Computed values

According to DFT (r2SCAN), Sc6MgPt5 in Immm has a DOS at EF with SOC of 0.58 per eV per atom and a cohesive energy with SOC of 5.41 eV atom⁻¹.

At the DFT (r2SCAN) level, Pr2Pd2Pb in P4/mbm shows a DOS at EF with SOC of 0.56 per eV per atom.

At the DFT (r2SCAN) level, W2Ni5Pt5 in C2/m shows a DOS at EF with SOC of 0.71 per eV per atom and a cohesive energy with SOC of 5.46 eV atom⁻¹.

According to DFT (r2SCAN), ScIrSi3 in I4mm has a DOS at EF with SOC of 0.27 per eV per atom and a cohesive energy with SOC of 5.52 eV atom⁻¹.

According to DFT (r2SCAN), MoRhPt4 in C2/m has a DOS at EF with SOC of 1.12 per eV per atom.

According to DFT (r2SCAN), Ti4TaBi in P-1 has a DOS at EF with SOC of 0.67 per eV per atom.

At the DFT (r2SCAN) level, CaPd5Bi2 in I4/mmm shows a DOS at EF with SOC of 0.39 per eV per atom.

At the DFT (r2SCAN) level, Y6Rh5Au in Cmmm shows a DOS at EF with SOC of 0.53 per eV per atom.

At the DFT (r2SCAN) level, Sc2CoIrGa4 in Amm2 shows a DOS at EF with SOC of 0.60 per eV per atom.

At the DFT (r2SCAN) level, Sr2CuPtO6 in P2_1/c shows a DOS at EF with SOC of 0.47 per eV per atom.

According to r2SCAN+U+rVV10, Rb2MnInI6 in P-1 has a DOS at EF with SOC of 0.18 per eV per atom.

According to DFT (r2SCAN), SrSc4Au5 in P4/mmm has a DOS at EF with SOC of 0.53 per eV per atom.

According to DFT (r2SCAN), NdPdTl in P-62m has a DOS at EF with SOC of 0.70 per eV per atom.

According to DFT (r2SCAN), W2Cr3Si in R-3m has a DOS at EF with SOC of 0.79 per eV per atom and a cohesive energy with SOC of 5.07 eV atom⁻¹.

At the DFT (r2SCAN) level, ScIrB4 in Pbam shows a DOS at EF with SOC of 0.22 per eV per atom and a cohesive energy with SOC of 6.49 eV atom⁻¹.

According to DFT (r2SCAN), Sc4GaSbO in Cmcm has a DOS at EF with SOC of 0.56 per eV per atom.

According to DFT (r2SCAN), Ca4Au5Sn3 in Cm has a DOS at EF with SOC of 0.36 per eV per atom.

At the r2SCAN+rVV10 level, Rb4AmO4 in C2/m shows a DOS at EF with SOC of 0.37 per eV per atom.

According to DFT (r2SCAN), Pd8AuBi2 in C2/m has a DOS at EF with SOC of 0.43 per eV per atom.

At the DFT (r2SCAN) level, FeAuO in Cm shows a DOS at EF with SOC of 0.49 per eV per atom.

At the DFT (r2SCAN) level, ZnGa6Sn in P4/mmm shows a DOS at EF with SOC of 0.42 per eV per atom.

At the DFT (r2SCAN) level, LaAuGa4 in P2_1/m shows a DOS at EF with SOC of 0.36 per eV per atom.

At the DFT (r2SCAN) level, Y2Pt2Ga in C2/c shows a DOS at EF with SOC of 0.60 per eV per atom.

According to DFT (r2SCAN), Zr4MnBi in Pnma has a DOS at EF with SOC of 0.58 per eV per atom.